NixMg1−xPdF6 (x = 0.25) in No. 148, random alloy by r2SCAN+U → mean absolute spin magnetic moment within Ni atomic spheres 1.73 μB
Gd2Si0.75Ge0.25O5 in No. 14, random alloy by DFT (r2SCAN) → mean absolute spin magnetic moment within Gd atomic spheres 6.86 μB
Ni0.375Mg0.625MoO4 in P2/c, random alloy by r2SCAN+U → mean absolute spin magnetic moment within Ni atomic spheres 1.69 μB